GaGeAsS (space group P3m1, #156) | r2SCAN+rVV10 | overall nucleus-to-nucleus thickness of the 2D sheet 4.58 Å | single-layer strain on separation from the parent crystal -0.3 % | interlayer d-spacing of the bulk 7.78 Å | distance of closest approach between atoms of different layers 3.86 Å
BaS$_{2}$F$_{10}$ (space group C2/c, #15) | r2SCAN+rVV10 | overall nucleus-to-nucleus thickness of the 2D sheet 6.43 Å | interlayer d-spacing of the bulk 7.88 Å | distance of closest approach between atoms of different layers 2.82 Å
BaPb2(CO3)2F2 (space group R-3m) | r2SCAN+rVV10 | overall nucleus-to-nucleus thickness of the 2D sheet 5.55 Å | single-layer strain on separation from the parent crystal -1.1 % | interlayer d-spacing of the bulk 7.72 Å | distance of closest approach between atoms of different layers 3.20 Å
Pt3P2S8 (space group P-3m1) | r2SCAN+rVV10 | overall nucleus-to-nucleus thickness of the 2D sheet 8.67 Å | single-layer strain on separation from the parent crystal 0.4 % | interlayer d-spacing of the bulk 7.35 Å | distance of closest approach between atoms of different layers 3.61 Å